Within PET-OMAD-S+D3(BJ) (machine-learned potential), Bi₄Sb₂S₃ (No. 164) is found to have a conventional cell volume of 235.9 Å³ and a number of formula units Z of 1. Within DFT-r2SCAN, Bi₃FeO₇ (No. 20) is found to have a conventional cell volume of 600.6 Å³, a number of formula units Z of 4 and a volume per atom of 13.65 Å³. VBO₄ (No. 148) was studied in DFT-r2SCAN, where its conventional cell volume (hexagonal axes, Z = 18) equals 2132 Å³ and its volume per atom equals 19.74 Å³. Pd₂Ag₂Ga (No. 69) was studied in PET-OMAD-S (machine-learned potential), where its conventional cell volume (Z = 4) equals 304.0 Å³. Within SevenNet-l3i5 (machine-learned potential), CdCS₃ (No. 167) is found to have a conventional cell volume (hexagonal axes) of 632.0 Å³ and a number of atoms in the cell of 30. CoTiRuO6 (P-31c) was studied in r²SCAN+U, where its conventional cell volume (Z = 2) equals 187.2 Å³. Within DFT-HSE06, AgCuAl₂Se₄ (No. 121) is found to have a conventional cell volume of 371.7 Å³, a number of atoms in the cell of 16 and a volume per atom of 23.23 Å³. Within DFT-r2SCAN, CdAlSbSe (No. 31) is found to have a conventional cell volume of 231.0 Å³, a number of formula units Z of 2 and a volume per atom of 28.87 Å³. Within DFT-r2SCAN, Co(OH)₂ (No. 19) is found to have a conventional cell volume of 205.8 Å³ and a number of formula units Z of 4. Within DFT-r2SCAN, Li2GeO3 (Cmc21) is found to have a conventional cell volume (Z = 4) of 253.4 Å³. FeCoB (No. 46) was studied in MACE-MPA-0 (machine-learned potential), where its conventional cell volume (Z = 4) equals 105.5 Å³. Cu₂ZnSnSe₄ (No. 25) was studied in r²SCAN+rVV10, where its conventional cell volume (8 atoms) equals 182.7 Å³.